compound & symmetry & theory & result \\
\hline
Zn₄MgSc₃ & No. 139 & r2SCAN meta-GGA & unscreened Drude plasma energy 3.49 eV; minimum unscreened ħω_p over polarizations 3.40 eV; position of the lowest plasmon resonance 13.35 eV; opaque-surface solar absorptance α_sol 44 %; daylight transmittance of a 10 nm film 28 %; width of the energy range where the principal components of Re ε differ in sign 0.00 eV \\
BeRh₅Mg₂B₂ & No. 127 & r2SCAN meta-GGA & unscreened Drude plasma energy 4.90 eV; minimum unscreened ħω_p over polarizations 3.50 eV; position of the lowest plasmon resonance 17.20 eV; −ε′/ε″ (633 nm) 0.19; opaque-surface solar absorptance α_sol 40 %; daylight transmittance of a 10 nm film 33 % \\
ZnFe₂V & No. 123 & r2SCAN meta-GGA & unscreened Drude plasma energy 2.43 eV; minimum unscreened ħω_p over polarizations 1.01 eV; position of the lowest plasmon resonance 14.61 eV; opaque-surface solar absorptance α_sol 42 %; daylight transmittance of a 10 nm film 14 %; width of the energy range where the principal components of Re ε differ in sign 0.00 eV \\
MgAg3Zn8 & P3m1 & r2SCAN meta-GGA & unscreened Drude plasma energy 5.74 eV; minimum unscreened ħω_p over polarizations 5.14 eV; position of the lowest plasmon resonance 10.78 eV; −ε′/ε″ (633 nm) 0.31; opaque-surface solar absorptance α_sol 29 %; daylight transmittance of a 10 nm film 11 % \\
CuBiSe₃ & No. 12 & r2SCAN+rVV10 & unscreened Drude plasma energy 2.16 eV; minimum unscreened ħω_p over polarizations 0.96 eV; position of the lowest plasmon resonance 17.64 eV; opaque-surface solar absorptance α_sol 59 %; daylight transmittance of a 10 nm film 33 %; width of the energy range where the principal components of Re ε differ in sign 0.48 eV \\
Zn₃Au₆Ag₂ & No. 12 & r2SCAN meta-GGA & unscreened Drude plasma energy 7.51 eV; minimum unscreened ħω_p over polarizations 6.95 eV; −ε′/ε″ (633 nm) 2.9; opaque-surface solar absorptance α_sol 19 %; daylight transmittance of a 10 nm film 42 %; width of the energy range where the principal components of Re ε differ in sign 0.00 eV \\
SnIrHo & No. 189 & r2SCAN meta-GGA & unscreened Drude plasma energy 3.54 eV; minimum unscreened ħω_p over polarizations 2.90 eV; position of the lowest plasmon resonance 16.14 eV; opaque-surface solar absorptance α_sol 50 %; daylight transmittance of a 10 nm film 29 %; width of the energy range where the principal components of Re ε differ in sign 0.00 eV \\
AuCu₂Pt₅Y₂ & No. 127 & r2SCAN meta-GGA & unscreened Drude plasma energy 3.28 eV; minimum unscreened ħω_p over polarizations 3.07 eV; position of the lowest plasmon resonance 12.86 eV; −ε′/ε″ (633 nm) 0.12; opaque-surface solar absorptance α_sol 39 %; daylight transmittance of a 10 nm film 20 % \\
Cu₃Ti₂Si & No. 194 & r2SCAN meta-GGA & unscreened Drude plasma energy 3.40 eV; minimum unscreened ħω_p over polarizations 3.10 eV; position of the lowest plasmon resonance 16.96 eV; opaque-surface solar absorptance α_sol 42 %; daylight transmittance of a 10 nm film 23 %; width of the energy range where the principal components of Re ε differ in sign 0.00 eV \\
AgYP₂ & No. 129 & r2SCAN meta-GGA & unscreened Drude plasma energy 4.94 eV; minimum unscreened ħω_p over polarizations 1.03 eV; position of the lowest plasmon resonance 16.64 eV; opaque-surface solar absorptance α_sol 48 %; daylight transmittance of a 10 nm film 36 %; width of the energy range where the principal components of Re ε differ in sign 1.06 eV \\
CuPd₂Rh & No. 123 & r2SCAN meta-GGA & unscreened Drude plasma energy 6.16 eV; minimum unscreened ħω_p over polarizations 5.61 eV; position of the lowest plasmon resonance 7.88 eV; −ε′/ε″ (633 nm) 0.75; opaque-surface solar absorptance α_sol 27 %; daylight transmittance of a 10 nm film 19 % \\
AlAu₂Sc₂ & No. 127 & r2SCAN meta-GGA & unscreened Drude plasma energy 4.20 eV; minimum unscreened ħω_p over polarizations 3.22 eV; position of the lowest plasmon resonance 12.64 eV; −ε′/ε″ (633 nm) 0.21; opaque-surface solar absorptance α_sol 38 %; daylight transmittance of a 10 nm film 27 % \\
Ga₃La₂Ge & No. 69 & r2SCAN meta-GGA & unscreened Drude plasma energy 3.38 eV; minimum unscreened ħω_p over polarizations 2.92 eV; position of the lowest plasmon resonance 13.26 eV; −ε′/ε″ (633 nm) 0.27; opaque-surface solar absorptance α_sol 48 %; daylight transmittance of a 10 nm film 32 % \\
Sn₂Au & No. 140 & r2SCAN meta-GGA & unscreened Drude plasma energy 6.94 eV; position of the lowest plasmon resonance 12.49 eV; −ε′/ε″ (633 nm) 0.86; opaque-surface solar absorptance α_sol 22 %; daylight transmittance of a 10 nm film 12 %; width of the energy range where the principal components of Re ε differ in sign 0.00 eV \\
SnZnAu₄Mg₂ & No. 166 & r2SCAN meta-GGA & unscreened Drude plasma energy 6.88 eV; minimum unscreened ħω_p over polarizations 6.82 eV; position of the lowest plasmon resonance 11.76 eV; −ε′/ε″ (633 nm) 0.98; opaque-surface solar absorptance α_sol 21 %; daylight transmittance of a 10 nm film 17 % \\
YScB4 & Immm & r2SCAN meta-GGA & unscreened Drude plasma energy 5.18 eV; minimum unscreened ħω_p over polarizations 4.80 eV; position of the lowest plasmon resonance 1.34 eV; width of the transparency window above the plasmon 0.00 eV; opaque-surface solar absorptance α_sol 53 %; daylight transmittance of a 10 nm film 41 % \\
Fe₆ErGe₆ & No. 191 & r2SCAN meta-GGA & unscreened Drude plasma energy 2.30 eV; minimum unscreened ħω_p over polarizations 2.21 eV; position of the lowest plasmon resonance 18.68 eV; opaque-surface solar absorptance α_sol 46 %; daylight transmittance of a 10 nm film 22 %; width of the energy range where the principal components of Re ε differ in sign 0.00 eV \\
Mg2Ni3Si & P63/mmc & r2SCAN meta-GGA & unscreened Drude plasma energy 3.71 eV; minimum unscreened ħω_p over polarizations 2.97 eV; position of the lowest plasmon resonance 17.13 eV; −ε′/ε″ (633 nm) 0.52; opaque-surface solar absorptance α_sol 36 %; daylight transmittance of a 10 nm film 33 % \\
V2WMo & P4/mmm & r2SCAN meta-GGA & unscreened Drude plasma energy 7.57 eV; position of the lowest plasmon resonance 11.44 eV; −ε′/ε″ (633 nm) 0.01; opaque-surface solar absorptance α_sol 34 %; daylight transmittance of a 10 nm film 16 %; width of the energy range where the principal components of Re ε differ in sign 0.00 eV \\
CuNi₃La₂As₄ & No. 115 & r2SCAN meta-GGA & unscreened Drude plasma energy 3.34 eV; minimum unscreened ħω_p over polarizations 2.64 eV; position of the lowest plasmon resonance 16.01 eV; opaque-surface solar absorptance α_sol 49 %; daylight transmittance of a 10 nm film 28 %; width of the energy range where the principal components of Re ε differ in sign 0.00 eV \\
GaNi₈As₂ & No. 71 & r2SCAN meta-GGA & unscreened Drude plasma energy 3.54 eV; minimum unscreened ħω_p over polarizations 2.99 eV; position of the lowest plasmon resonance 18.91 eV; −ε′/ε″ (633 nm) 0.43; opaque-surface solar absorptance α_sol 37 %; daylight transmittance of a 10 nm film 29 % \\
NiLaAs₂ & No. 129 & r2SCAN meta-GGA & unscreened Drude plasma energy 3.90 eV; minimum unscreened ħω_p over polarizations 1.84 eV; position of the lowest plasmon resonance 15.03 eV; −ε′/ε″ (633 nm) 0.21; opaque-surface solar absorptance α_sol 43 %; daylight transmittance of a 10 nm film 36 % \\
Ti₃PdS₆ & No. 163 & r2SCAN meta-GGA & unscreened Drude plasma energy 1.81 eV; minimum unscreened ħω_p over polarizations 1.62 eV; position of the lowest plasmon resonance 20.76 eV; opaque-surface solar absorptance α_sol 58 %; daylight transmittance of a 10 nm film 39 %; width of the energy range where the principal components of Re ε differ in sign 0.00 eV \\
Pd₄Ni & No. 139 & r2SCAN meta-GGA & unscreened Drude plasma energy 6.20 eV; minimum unscreened ħω_p over polarizations 5.52 eV; position of the lowest plasmon resonance 7.80 eV; −ε′/ε″ (633 nm) 0.88; opaque-surface solar absorptance α_sol 25 %; daylight transmittance of a 10 nm film 23 % \\
La3Pd2Pt2Ge4 & Immm & r2SCAN meta-GGA & unscreened Drude plasma energy 3.48 eV; minimum unscreened ħω_p over polarizations 2.79 eV; position of the lowest plasmon resonance 12.89 eV; opaque-surface solar absorptance α_sol 49 %; daylight transmittance of a 10 nm film 42 %; width of the energy range where the principal components of Re ε differ in sign 0.00 eV \\
Zn₃IrY₃ & No. 12 & r2SCAN meta-GGA & unscreened Drude plasma energy 2.95 eV; minimum unscreened ħω_p over polarizations 2.07 eV; position of the lowest plasmon resonance 13.21 eV; −ε′/ε″ (633 nm) 0.30; opaque-surface solar absorptance α_sol 40 %; daylight transmittance of a 10 nm film 33 % \\
Ir₃RuSc₄ & No. 139 & r2SCAN meta-GGA & unscreened Drude plasma energy 5.39 eV; position of the lowest plasmon resonance 11.83 eV; −ε′/ε″ (633 nm) 0.60; opaque-surface solar absorptance α_sol 40 %; daylight transmittance of a 10 nm film 39 %; width of the energy range where the principal components of Re ε differ in sign 0.00 eV \\
RhMg & No. 12 & r2SCAN meta-GGA & unscreened Drude plasma energy 4.57 eV; minimum unscreened ħω_p over polarizations 3.50 eV; position of the lowest plasmon resonance 12.69 eV; −ε′/ε″ (633 nm) 0.14; opaque-surface solar absorptance α_sol 38 %; daylight transmittance of a 10 nm film 18 % \\
CaPdP & I41md & r2SCAN meta-GGA & unscreened Drude plasma energy 4.17 eV; minimum unscreened ħω_p over polarizations 3.89 eV; width of the transparency window above the plasmon 0.00 eV; opaque-surface solar absorptance α_sol 50 %; daylight transmittance of a 10 nm film 36 % \\
Co2MoGa & P4/mmm & r2SCAN meta-GGA & unscreened Drude plasma energy 4.61 eV; minimum unscreened ħω_p over polarizations 3.95 eV; position of the lowest plasmon resonance 15.50 eV; opaque-surface solar absorptance α_sol 41 %; daylight transmittance of a 10 nm film 20 %; width of the energy range where the principal components of Re ε differ in sign 0.00 eV \\
BaAuGa2 & Cmcm & r2SCAN meta-GGA & unscreened Drude plasma energy 4.28 eV; minimum unscreened ħω_p over polarizations 3.38 eV; position of the lowest plasmon resonance 11.13 eV; −ε′/ε″ (633 nm) 0.12; opaque-surface solar absorptance α_sol 44 %; daylight transmittance of a 10 nm film 30 % \\
In₃CuPd₄ & No. 123 & r2SCAN meta-GGA & unscreened Drude plasma energy 6.72 eV; minimum unscreened ħω_p over polarizations 6.07 eV; position of the lowest plasmon resonance 11.62 eV; −ε′/ε″ (633 nm) 1.1; opaque-surface solar absorptance α_sol 30 %; daylight transmittance of a 10 nm film 46 % \\